DFT results

crystal	symmetry	functional	remark	result
Ag6AuSn	Pmm2	DFT (r2SCAN)	-	unit cell volume (Z = 1) 144.2 Å³; volume per atom 18.02 Å³
Ru2GeTa	P4/mmm	DFT (r2SCAN)	doubtful	unit cell volume 59.39 Å³; number of formula units Z 1
SnB2TiO6	R-3, #148	SevenNet-l3i5 (machine-learned potential)	-	unit cell volume (hexagonal axes) 341.6 Å³; number of formula units Z 3; volume per atom 11.39 Å³
LaAl4	I4/mmm, #139	PET-OMat-S (machine-learned potential)	-	unit cell volume (10 atoms) 213.0 Å³; volume per atom 21.30 Å³
Ag4Cu3	I4/mmm, #139	DFT (r2SCAN)	-	unit cell volume (14 atoms) 207.6 Å³; volume per atom 14.83 Å³
MnRhNiPb	F-43m, #216	RPBE	-	unit cell volume (Z = 4) 262.8 Å³; volume per atom 16.43 Å³
NaAlS2	I41/amd	SevenNet-l3i5+D3(BJ) (machine-learned potential)	-	unit cell volume 280.9 Å³; number of formula units Z 4
Ga2Al2PAs3	Pmm2	PET-OMat-S (machine-learned potential)	-	unit cell volume (8 atoms) 183.4 Å³
TiNiCuGa	P4mm, #99	MACE-MPA-0 (machine-learned potential)	-	unit cell volume (Z = 1) 53.98 Å³
γ-CuBr	F-43m	MACE-MPA-0 (machine-learned potential)	-	unit cell volume (Z = 4) 189.8 Å³
La4BC4N	Pm, #6	DFT-PBE	-	unit cell volume (Z = 1) 167.3 Å³
BaAgAsO4	P-42c, #112	LAK	-	unit cell volume (14 atoms) 303.8 Å³; volume per atom 21.70 Å³
Sc4C2SSe	Amm2, #38	DFT-PBEsol	-	unit cell volume 245.7 Å³; number of formula units Z 2
ErTi3N4	P63/mmc, #194	DFT-PBEsol	-	unit cell volume 162.5 Å³; number of atoms in the cell 16; volume per atom 10.16 Å³
YRu3AlSn	P-6m2, #187	DFT-PBEsol	-	unit cell volume (Z = 1) 107.0 Å³
Sr2NiIrO6	Fm-3m	DFT-PBE	-	unit cell volume (Z = 4) 495.6 Å³